DFT results

crystal & symmetry & functional & S (undoped, τ ∝ 1/DOS, 900 K) [uV/K] \\
\hline
hafnium platinum gallium antimonide (Hf₂Pt₂GaSb) & I-42d, #122 & HSE06 with spin–orbit coupling & 22 \\